{"formula": "non-crystalline SiH (atomic ratio Si:H = 58:42, 2.048 g/cc)", "xc": "r²SCAN+rVV10", "remark": "a learned potential made the glass; this method failed its lab check; its conductivities tend to be low", "Allen-Feldman thermal conductivity at 300 K [W/(m K)]": 0.530, "thermal diffusivity at 300 K [mm²/s]": 0.287}